First-principles data

| compound | symmetry | system | method | remark | result |
|---|---|---|---|---|---|
| rhombohedral Sc2N | R-3m | - | Meep, on r²SCAN | - | wire-grid extinction ratio at 365 nm 12.4 dB; wire-grid transmittance at 365 nm 66 % |
| Mn3Zn11 | Cmmm | gap: HSE06, wavelength: 365, period: 100, width: 30, height: 150 | Meep, on r²SCAN | - | wire-grid extinction ratio at 365 nm 31.8 dB; wire-grid transmittance at 365 nm 71 % |
| rhombohedral Bi3Ir8Sb5Se6S2 | R3 | - | Meep, on r²SCAN with the gap of HSE06 | a lower bound | wire-grid extinction ratio at 365 nm 67.6 dB |
| orthorhombic rhodium vanadate (RhVO4) | Pnc2 | - | Meep, on r²SCAN+U with the gap of HSE06 | - | wire-grid extinction ratio at 365 nm 25.6 dB; wire-grid transmittance at 365 nm 66 % |
| orthorhombic CdSb2Se2S2 | Pnma | - | Meep, on r²SCAN+D4 with the gap of HSE06 | - | wire-grid extinction ratio at 365 nm 36.8 dB; wire-grid transmittance at 365 nm 63 % |
| LaFeSi | P4/nmm | - | Meep, on r²SCAN | - | wire-grid extinction ratio at 365 nm 25.5 dB; wire-grid transmittance at 365 nm 65 % |
| Cu2MgO4 | P2/c | - | Meep, on r²SCAN with the gap of HSE06 | - | wire-grid extinction ratio at 365 nm 8.2 dB; wire-grid transmittance at 365 nm 82 % |
| orthorhombic PrMg4Ga2 | Cmmm | - | Meep, on r²SCAN | - | wire-grid extinction ratio at 365 nm 25.6 dB; wire-grid transmittance at 365 nm 72 % |